WNbS4 (C2/m, no. 12), free-standing 2D crystal, 2 layers by r2SCAN+rVV10 -> energy of cleavage 0.40 J m-2
Nb4BaO5F (P4/mmm, no. 123) by PBEsol -> net spin moment 0.00 μB per atom
YOF (yttrium oxyfluoride) (P-3m1, no. 164) by HSE06+D3 -> net spin moment 0.00 μB per atom
Na4H4O3 (Cm, no. 8) by r²SCAN -> bulk modulus K 33 GPa